Computed values

crystal	space group	system	functional	remark	result
VMnRu$_2$	P4/mmm, tetragonal	-	r2SCAN meta-GGA	-	EFG V$_{zz}$ (V) 0.90 ×10²¹ V/m²; V-site field-gradient asymmetry parameter 0.08; absolute value of eQV_zz/h at the vanadium nucleus 1.13 MHz; highest nuclear quadrupole resonance frequency of vanadium 0.243 MHz; EFG V$_{zz}$ (Mn) 1.23 ×10²¹ V/m²; Mn-site field-gradient asymmetry parameter 0.21
Sr$_2$Bi$_2$O$_5$	Pnma, orthorhombic	-	r2SCAN meta-GGA	-	net magnetic moment μ 0.00 μB per atom
Ca3SiO4Cl2	P21/c	-	r2SCAN+SOC	-	valence-band spin splitting Δ$_v$ 0.00 meV; valence-band spin-splitting constant 0.00 eV Å; spin splitting of the conduction band 0.00 meV; linear spin-splitting coefficient of the conduction band 0.00 eV Å
cubic Y2O3	Ia-3	Ge on Y's site next to a vacancy of O	r2SCAN meta-GGA	some electrons of Ge_Y(-2) may be the host's own	complex binding energy for $\mathrm{Ge_{Y}}^{2-}$ + $\mathrm{V_{O}}^{0}$ -> ($\mathrm{Ge_{Y}}$–$\mathrm{V_{O}}$)$^{2-}$ (positive = bound) 1.75 eV